Calculated properties

According to DFT (PBEsol), AlAgSeSO8 (C2/m) (C2/m ordered phase, 100% dissimilar pairs) has an average volume per atom of 13 Å³/atom.

At the r2SCAN meta-GGA level, Gd2Si2O7 (P2_1/c) shows a Weiss constant θ of -9.7 K.

At the r2SCAN meta-GGA level, CuSmSb2 (P4/nmm) shows a principal EFG component Vzz at the Cu site of 0.01 ×10²¹ V/m².

According to PBE0, N-site As (AsN) in wurtzite AlN (P6_3mc) (remark: As_N can rearrange into a lower defect) has a transition level ε(+2/+3) measured from the VBM of 0.76 eV, a transition level ε(+1/+2) measured from the VBM of 0.98 eV and a transition level ε(0/+1) measured from the VBM of 1.61 eV.